Calculations on a Sb monovacancy (V_Sb) in ordered GaSb₀.₂₅As₀.₇₅ (space group P-43m) (in the growth that favours it most) with r2SCAN+rVV10 with HSE06 band edges (remark: further charges may be stable) yield a ΔEf(q = +3) with the Fermi energy at the VBM of 2.98 eV, a ΔEf(q = +2) with the Fermi energy at the VBM of 2.83 eV, a ΔEf(q = +1) with the Fermi energy at the VBM of 2.25 eV, a ΔEf(q = 0) with the Fermi energy at the VBM of 2.67 eV, a ΔEf(q = -1) with the Fermi energy at the VBM of 2.98 eV and a ΔEf(q = -2) with the Fermi energy at the VBM of 4.29 eV. Calculations on a Cu₃Nb₂O₈(001) slab (space group P-1) (5.8 Å film) with r2SCAN+D3(BJ) (remark: not the ground state; doubtful: it includes the strain energy of another functional's geometry) yield a surface energy of 1.02 J/m2.